Calculated properties

crystal  symmetry  method  result
Mg5TeSe4  P3m1  r2SCAN+rVV10  modulus of rigidity 15.7 GPa; modulus of elasticity 42.4 GPa; ν 0.35; calculated density 3.42 g/cc; B 47.5 GPa; Ranganathan–Ostoja-Starzewski anisotropy index 0.10
Rb3Y(BO3)2  P-3m1  r2SCAN shifted to the HSE06 gap  static refractive index n(0) 1.65; high-frequency dielectric constant 2.71; refractive index at a wavelength of 589 nm 1.66; optical anisotropy Δn in the long-wavelength limit 0.042; birefringence Δn at 589 nm 0.044; νd 57
trigonal CaI2(0001) on a tetragonal BaS3(101) substrate  -  r2SCAN+rVV10 with HSE06 band edges  valence band discontinuity ΔEv (positive if higher in the film) -1.49 eV; conduction band discontinuity ΔEc (positive if higher in the film) 0.333 eV
CaY2Se3  Immm, #71  r2SCAN  E_form -2.1 eV atom⁻¹